DFT results

LuH2S2Cl (P21/m) by MGGAC → CBM effective mass 0.73 m_0
(SOF3)(AsF6) (Pnma) by r²SCAN+rVV10 → CBM effective mass 1.00 m_0
MgNiBr₄ (C2/m), carriers: electrons by HSE06 with spin-orbit coupling where it matters, over all directions (remark: without spin-orbit coupling) → CBM effective mass 3.78 m_0
Cs₃ZrOF₅ (I4mm) by DFT (r2SCAN) → CBM effective mass 0.50 m_0
In2GaBNP3 (P1), -1% biaxial strain in the (010) plane by DFT (r2SCAN) → CBM effective mass 0.18 m_0
Pb2ZrSnO6 (Pmm2) by WC → CBM effective mass 0.34 m_0
RbPt₂S₃ (P-3m1) by r²SCAN+rVV10 → CBM effective mass 0.75 m_0
SrNi2(AsO4)2·2H2O (C2/m) by r²SCAN+U → CBM effective mass 0.44 m_0
BaNiS₂ (Cmcm) by DFT (r2SCAN) → CBM effective mass 0.68 m_0
LaGeBO5 (P31) by DFT (r2SCAN) → CBM effective mass 0.68 m_0
Ba2OS (Pmn21) by r²SCAN+rVV10 → CBM effective mass 0.49 m_0
Rb₂AuCl (R-3m) by DFT (r2SCAN) → CBM effective mass 0.45 m_0
Mg₃SnBr₈ (R-3m) by r²SCAN+rVV10 → CBM effective mass 0.62 m_0
Na₂SrPbI₆ (R3) by DFT (r2SCAN) → CBM effective mass 1.34 m_0
ordered Mg₀.₂₅Cd₀.₇₅S₀.₅Se₀.₅ (Fmm2) by DFT (r2SCAN) → CBM effective mass 0.17 m_0
ordered Al₀.₅Ga₀.₅Te (Cm), (001) biaxial strain, ε = +1.5% by HSE06+D3 (remark: doubtful) → CBM effective mass 0.28 m_0
RbAgRuCl₆ (C2) by r²SCAN+rVV10 → CBM effective mass 3.90 m_0
Mg3SSe2 (Immm) by DFT-PBEsol (remark: doubtful) → CBM effective mass 0.30 m_0
In₂Ga₂B₄As₅P₃ (P1) by DFT (r2SCAN) → CBM effective mass 0.47 m_0
tetragonal Zn₂TiO₄, (001) biaxial strain, ε = +1.5% by DFT-PBEsol → CBM effective mass 1.45 m_0
FrPaS3 (Pm-3m) by r²SCAN+rVV10 → CBM effective mass 4.10 m_0
Mg₂AgAlSe₄ (I-42m) by DFT (LDA) → CBM effective mass 0.15 m_0
Sr₃NiOs₂O₉ (P-3m1) by r²SCAN+U → CBM effective mass 10.00 m_0
C₁₄H₁₈BrNO₄S (P2₁) by r²SCAN+rVV10 → CBM effective mass 32.00 m_0
LuSF (R-3m) by DFT (r2SCAN) → CBM effective mass 0.57 m_0
C₆Al₂Cl₁₀N₂S₄ (P-1), at 1 GPa by rVV10 (remark: doubtful) → CBM effective mass 1.68 m_0
NaLuSe₂ (R-3m) by r²SCAN+rVV10 → CBM effective mass 0.48 m_0
Li₅PSe (P4/mmm) by MS0 → CBM effective mass 0.47 m_0
CsZnTiOF₅ (Imma) by DFT (r2SCAN) → CBM effective mass 2.00 m_0
CaBi₂O₄ (Imma) by DFT (r2SCAN) → CBM effective mass 0.75 m_0
As₂Se₂S (R-3m) by r²SCAN+rVV10 → CBM effective mass 0.18 m_0
Ba2TlPCl2 (P-6m2), +1.5% biaxial strain in the (0001) plane by DFT (r2SCAN) → CBM effective mass 0.44 m_0